Calculations on NbPt (Pmma) with r²SCAN yield a formation energy of -0.69 eV/atom.

With HSE06, we obtain for the point defect Al(i) in rubidium sodium aluminum fluoride (Rb2NaAl6F21) (C2) (remark: By its imaginary polar vibration the perfect crystal would distort at 0 K, and these numbers are for the undistorted form) a transition level above valence band (0/-1) of 9.56 eV and a transition level below conduction band (0/-1) of 0.00 eV.

With r2SCAN + spin-orbit coupling, we obtain for barium bismuth oxide (Ba3Bi2O6) (I4/mmm) (remark: The undoped crystal's own electrons and holes change the coefficient by 10 μV/K or more up to 10¹⁸ per cm³ at 600 K and up to 10¹⁹ at 900 K, and the second set's often at heavier doping and lower temperature too. Those values hang on the gap, and on giving electrons and holes the same relaxation time. r2SCAN usually makes a gap too narrow. HSE06 gives these bands a gap of 1.00 eV) a undoped Seebeck coefficient (600 K) of 231 μV/K and a undoped Seebeck coefficient (900 K) of 167 μV/K.

Calculations on Fe2Ni5Pd2 intermetallic (C2/m) with r²SCAN (remark: metallic, and in good metals electrons carry most of the heat) yield a bulk over shear modulus of 2.44, a longitudinal sound speed of 5.67 km/s, a transverse sound speed of 2.92 km/s, a mean sound speed of 3.27 km/s, a Debye temperature of 426 K and a minimum lattice thermal conductivity of 1.2 W/(m K).

With r2SCAN+rVV10, we obtain for Sr2SnBi4 intermetallic (P-4m2) a mean interband ε2 from 800 to 2500 nm of 13.

Calculations on ordered Sn0.25Ge0.75(110) surface (Pmm2) (7.1 Å slab, dangling bonds saturated with H) with r2SCAN+SOC yield a surface ionization energy of 5.07 eV.

With vdW-DF3-opt1, we obtain for BSi2P (I-42d) (at 6 GPa) (remark: without LO-TO splitting) a highest zone-center phonon frequency of 800 cm-1.

With HSE06, we obtain for AuNaRb3ICl2 (Pm) ([100], [010] shear strain component = +0.75%) a shortest distance from Rb to its first shell of neighbours of 3.236 Å and a longest distance from Rb to its first shell of neighbours of 3.687 Å.

Calculations on Hf2Ni2Zn (P4/mbm) with r²SCAN yield a states at Fermi level with spin-orbit coupling of 0.74 per eV per atom and a cohesive energy with spin-orbit coupling of 4.98 eV/atom.

Calculations on C14H14BrNO2 (Cc) with r2SCAN+rVV10 yield an energy above hull of 218 meV/atom, a cohesive energy of 4.92 eV/atom and a density of 1.62 g/cm³.

With G0W0@r2SCAN, we obtain for C13H7NF4 (P-1) a calculated excess of the least direct gap over the band gap by G0W0, before the exciton of 0.00 eV.

Calculations on Ti2RhZn intermetallic (P4/mmm) with r²SCAN yield a reflectance (450 nm) of 43 %, a reflectance (550 nm) of 53 %, a reflectance (633 nm) of 61 % and a reflectance (650 nm) of 61 %.

With r2SCAN+rVV10, we obtain for Bi2TeI (R-3m) an electron density of states mass of 0.11 m_e, an effective density of conduction states at 300 K of 9.3e+17 per cm³, a distance to the next conduction band of 0.46 eV, a hole mass of 0.67 m_e, a hole density of states mass of 3.0 m_e and an effective density of valence states at 300 K of 1.3e+20 per cm³.

Calculations on ordered Sc0.5Al0.5N (Pmc21) with HSE06 yield a calculated least direct gap of 4.27 eV.

Calculations on (PH4)Cl·3HF (R3) (wavelength: 1064) with at 1064 nm, r2SCAN carried to HSE06's gap by Miller's rule yield a largest phase-matched effective d at 1064 nm of 0.00 pm/V, a phase-matched d²/n³ at 1064 nm of 0.00 pm²/V², a powder's d at 1064 nm of 1.26 pm/V and a largest d for like polarisations at 1064 nm of 1.86 pm/V.

With r2SCAN+U, we obtain for sodium nickel oxide (Na6NiO4) (Cc) a magnetisation of 0.16 T.

Calculations on Co3Ru (P63/mmc) with r²SCAN yield a states at the Fermi level per eV per atom of its element (Co 3d) of 1.00 and a states at the Fermi level per eV per atom of its element (Ru 4d) of 1.03.

Calculations on a-SiO2/largely crystalline HfO2 with a layer of (Nb,B)Ox, Nb:B = 75:25 with r2SCAN with HSE06's opening (remark: a learned potential made the glass) yield a calculated slab gap of 4.196 eV.

Calculations on monolayer MoTe2 stacked on monolayer WTe2 with r2SCAN+rVV10 yield a binding energy of 17.1 meV/Å², a spacing of 3.90 Å and an interface dipole of 0.0470 eV.

Calculations on SrZnSi2N4 (I-4) with WC yield a hole mass (harmonic mean over directions) of 1.583 m_e.

Calculations on R-3m NiBr2(0001) on Fd-3m Si(110) with r2SCAN+rVV10 with HSE06 band edges yield a valence offset (film less substrate) of -1.66 eV and a conduction offset (film less substrate) of 0.510 eV.

With HSE06, we obtain for cesium potassium tin oxide (CsKSn2O3) (R-3m) a calculated band gap of 1.49 eV.

Calculations on copper manganese tungsten selenide (Cu6MnWSe8) (P-4m2) with r²SCAN yield a states at Fermi level with spin-orbit coupling of 0.23 per eV per atom.

With r²SCAN, we obtain for calcium magnesium uranium nitride (Ca3MgU2N6) (C2/m) a formation energy of -1.48 eV/atom.

As measured, MgTe (P63mc) has a band gap of 3.49 eV (β, wurtzite, direct) and a density of 3.85 g/cm³ (wurtzite). With HSE06, we obtain for wurtzite magnesium telluride a calculated least direct gap of 3.30 eV, a calculated band gap with spin-orbit coupling of 3.02 eV, a density of 3.73 g/cm³ and an energy above competing phases of -506 meV/atom.

With PBEsol, we obtain for ordered MgS0.25Se0.75 (Cm) a lowest optical phonon at the zone centre (negative if imaginary) of 56.93 cm⁻¹.

With LDA, we obtain for Zr2NS (P63/mmc) (using the Zr2CS cell parameters) a calculated band gap of 0.00 eV.

With r²SCAN, we obtain for Cu2MgSiS4(100) surface (I-42m) (5.4-Å-thick slab) a surface energy of 1.00 J/m2.

With r²SCAN, we obtain for Ca5SnS6 (C2/m) (at 600 K) a median free path (heat carriers) of 6.9 nm, a median speed (heat carriers) of 2.9 km/s and a median lifetime (heat carriers) of 2.5 ps.

Calculations on radium cerium silver selenide (RaCeAgSe3) (Cmcm) with r2SCAN+rVV10 yield a calculated band gap of 0.88 eV.

Calculations on Pm-3m PdCu3(110) on F-43m AgI(110) with r2SCAN+rVV10 (remark: this method failed a lab check: work of separation) yield a work of separation of 1.52 J/m².

With HSE06, we obtain for rubidium silver telluride (RbAgTe) (Pmma) a calculated least direct gap of 1.93 eV, a calculated band gap with spin-orbit coupling of 1.88 eV and a calculated least direct gap with spin-orbit coupling of 1.88 eV.